First-principles data

crystal & space group & functional & volume of the conventional unit cell [Å³] & number of formula units Z \\
\hline
lithium uranium oxide (Li4UO5) & No. 87 & r2SCAN+rVV10 & 196.0 & 2 \\